Calculated properties

Calculations on orthorhombic lanthanum ferrite (LaFeO₃) (Imma, No. 74) with r2SCAN+U yield an electron effective mass along [100] of 9.1 mₑ, a conduction-band effective mass along c of 9.4 mₑ and an electron effective mass along b of 19 mₑ.
With DFT (r2SCAN), we obtain for the (011) facet of orthorhombic calcium azide (Ca(N₃)₂) (Fddd, No. 70) (top layer N, then N, N and Ca) a surface energy per unit area of 0.2 J/m².
Calculations on monoclinic C₈HKN₄O₂ (P2₁/c, No. 14) with r2SCAN+rVV10 shifted to the HSE06 gap yield a calculated excess of the optical onset over the energy gap of 0.17 eV, a direct absorption onset at α = 10 μm⁻¹ of 2.38 eV, a coefficient of direct absorption for 589 nm light of 0.00 per μm and an ideal solar cell efficiency η (thickness L = 0.5 μm, direct absorption) of 12.4 %.
With r2SCAN+rVV10, we obtain for rhombohedral PdCoO₂(0001) on top of cubic potassium telluride (111) (remark: this method failed a lab check: work of separation) a work of separation per unit area of 1.43 J/m².
With r2SCAN with HSE06 band edges, we obtain for an Ag_Te center in monoclinic silver tellurite (Ag₂TeO₃) (P2₁/c, No. 14) (in equilibrium with the phases into which the crystal would decompose) a formation energy E_f of the defect with charge -2 for a Fermi level at the top of the valence band of 5.70 eV, a formation energy E_f of the defect with charge -3 for a Fermi level at the top of the valence band of 7.51 eV and a formation energy E_f of the defect with charge -4 for a Fermi level at the top of the valence band of 10.73 eV.
Calculations on orthorhombic PmMnO₃ (Pnma, No. 62) with r2SCAN+U (remark: 4f levels left out) yield a calculated band gap of 0.3 eV.
With HSE06 with spin–orbit coupling, we obtain for holes in Sr4N2S (Cmcm) a S at carrier concentration 1e+18 cm⁻³ and T = 900 K of 716 μV/K, a S at carrier concentration 1e+19 cm⁻³ and T = 900 K of 524 μV/K, a S at carrier concentration 1e+20 cm⁻³ and T = 900 K of 329 μV/K and a S at carrier concentration 1e+21 cm⁻³ and T = 900 K of 154 μV/K.
Calculations on Ag6TeS6 (R-3m) with SevenNet-0 (machine-learned potential) yield a bulk elastic modulus of 50 GPa.
With r2SCAN+rVV10, we obtain for monoclinic Rb₂CeUTe₄ (P2/m, No. 10) a minimum U–Te interatomic distance of 3.19 angstrom, a minimum Ce–Te interatomic distance of 3.21 angstrom and a minimum Rb–Te interatomic distance of 3.63 angstrom.
Calculations on orthorhombic ScGaTi₂Ta₂O₁₂ (Cmm2, No. 35) with DFT (r2SCAN) yield a total magnetic moment per atom of 0.0 μB/atom.
Calculations on the cubic Y₁₂Ni₆Zn(321) surface (Im3̄, No. 204) with DFT (r2SCAN) yield a surface energy per unit area of 1.2 J/m².
With r2SCAN shifted to the HSE06 gap, we obtain for rosiaite-type calcium metaantimonate a direct absorption onset at α = 1 μm⁻¹ of 5.13 eV, a calculated excess of the optical onset over the energy gap of 0.34 eV, a direct absorption onset at α = 10 μm⁻¹ of 5.82 eV, a coefficient of direct absorption for 589 nm light of 0.00 per μm and an ideal solar cell efficiency η (thickness L = 0.5 μm, direct absorption) of 0.0 %.
Calculations on the Si 2p3/2 core level of CrB-type scandium monosilicide with hybrid DFT (HSE06) yield a Fermi-referenced E_B of 98.79 eV.
Calculations on tetragonal ZrAg₅Sb (P4/mmm, No. 123) with DFT (PBEsol) yield a formation energy of 0.1 eV per atom.
Calculations on Na3CuSnSe4 (P21/c) with r2SCAN+rVV10 yield an E_above_hull of 21 meV per atom, a cohesive energy per atom of 3.29 eV per atom, a ρ_calc of 4.24 g/cm³ and a ΔH_f (incl. SOC) of -0.866 eV per atom. In experiments on Na3CuSnSe4 (phase not stated), the density is 4.148 g/cm³ (single crystal, calculated from X-ray cell).
With r2SCAN+rVV10 shifted to the HSE06 gap, we obtain for trigonal Tl₂Y₂Te₃S (P3m1, No. 156) a calculated excess of the optical onset over the energy gap of 1.40 eV, a direct absorption onset at α = 10 μm⁻¹ of 2.89 eV, a coefficient of direct absorption for 589 nm light of 0.00 per μm and an ideal solar cell efficiency η (thickness L = 0.5 μm, direct absorption) of 4.0 %.
Calculations on hexagonal Sc₄AuC₂P (P6̄m2, No. 187) with DFT (r2SCAN) yield an unscreened Drude ħω_p of 2.68 eV, an unscreened plasma energy (minimum over polarisation directions) of 0.49 eV, an energy of the lowest plasmon mode of 12.55 eV, a fraction of incident sunlight absorbed by an opaque specimen of 51 %, a luminous transmittance of a 10 nm thick film of 18 % and a width of the photon-energy range with hyperbolic dispersion of 0.04 eV.
Calculations on monoclinic La₆P₃SeS₂ (C2/m, No. 12) with r2SCAN+rVV10 yield a principal EFG component V_zz at the Se site of -1.34 ×10²¹ V/m², a (V_xx − V_yy)/V_zz at the Se site of 0.41, a principal EFG component V_zz at the S site of -0.50 ×10²¹ V/m², a (V_xx − V_yy)/V_zz at the S site of 0.20, a magnitude of C_Q(S) of 0.841 MHz and a highest NQR transition frequency for S of 0.423 MHz.
With DFT (r2SCAN), we obtain for tetragonal Ba₂CuIrO₆ (I4/mmm, No. 139) a total magnetic moment per atom of 0.0 μB/atom.
With r2SCAN+rVV10, we obtain for tetragonal Ag₂CdSiSe₄ (I4̄2m, No. 121) a Pugh's ratio B/G of 4.52, a longitudinal elastic wave velocity (v_l) of 3.67 km/s, a shear sound velocity of 1.52 km/s, a Debye velocity of 1.72 km/s, a Debye temperature of 174 K and a κ_min of 0.43 W/(m·K).
With HSE06 with spin–orbit coupling, we obtain for Zn0.9375Cd0.0625Se/Zn0.5Cd0.5S on GaAs(110) a conduction band discontinuity ΔE_c (positive if higher in Zn₀.₅Cd₀.₅S) of -0.320 eV, a valence band discontinuity ΔE_v (positive if higher in Zn₀.₉₃₇₅Cd₀.₀₆₂₅Se) of 0.628 eV, a calculated E_g(Zn₀.₉₃₇₅Cd₀.₀₆₂₅Se) of 2.23 eV and a calculated E_g(Zn₀.₅Cd₀.₅S) of 2.54 eV.
Calculations on tetragonal CsSrP (P4/nmm, No. 129) with r2SCAN+rVV10 shifted to the HSE06 gap yield a calculated excess of the optical onset over the energy gap of 0.20 eV, a direct absorption onset at α = 10 μm⁻¹ of 2.75 eV, a coefficient of direct absorption for 589 nm light of 0.00 per μm and an ideal solar cell efficiency η (thickness L = 0.5 μm, direct absorption) of 16.0 %.
With DFT (r2SCAN), we obtain for orthorhombic potassium monofluorophosphate (K₂PO₃F) (Pnma, No. 62) a low-frequency dielectric constant of 6.
With r2SCAN+rVV10, we obtain for tetragonal K₂NpS₄ (I4/mmm, No. 139) a conduction-band effective mass of 5.20 mₑ.
With DFT (r2SCAN), we obtain for cubic Y₃In₅O₁₂ (Ia3̄d, No. 230) a mean atomic volume of 14 A^3/atom.
With DFT (r2SCAN), we obtain for rhombohedral Mg₂MnCr₃S₈ (R3̄m, No. 166) (at 300 K) (remark: metallic, and in good metals electrons carry most of the heat; the lattice part leaves out scattering by electrons, so may be too high) a phononic part of the thermal conductivity for heat flow along the crystallographic a axis of 9.7 W/(m·K), a b-direction phonon thermal conductivity k_ph of 9.7 W/(m·K) and a κ_ph ∥ c of 7.0 W/(m·K).
With hybrid DFT (HSE06), we obtain for rhombohedral ScAl(BO₃)₂ (R3̄, No. 148) a calculated band gap of 6.4 eV.
With r2SCAN+rVV10, we obtain for triclinic CsGeTaS₅ (P1̄, No. 2) a C44 of 19.5 GPa, a C55 of 16.8 GPa, a C66 of 6.7 GPa, a C14 of -4.3 GPa, a C15 of 5.2 GPa and a C16 of 0.4 GPa.
Calculations on pyrite-type GeN₂ with hybrid DFT (HSE06) yield a calculated band gap of 3.9 eV.
Calculations on orthorhombic Na₃Ba₂EuBiSb₂ (Amm2, No. 38) with r2SCAN+rVV10 yield a saturation magnetic polarisation J_s of 0.27 T.
Calculations on triclinic C₇H₄CuN₄O₃ (P1̄, No. 2) with r2SCAN+rVV10 yield an E_above_hull of 337 meV per atom, a cohesive energy per atom of 5.15 eV per atom and a ρ_calc of 2.11 g/cm³.
With r2SCAN+rVV10 with HSE06 band edges, we obtain for a S_Cl center in rhombohedral Mg₂BrCl₃ (R3̄m, No. 166) an unpaired-spin count for q = +3 of 0.00, an unpaired-spin count for q = +1 of 0.00, an unpaired-spin count for q = 0 of 1 and an unpaired-spin count for q = -1 of 0.00.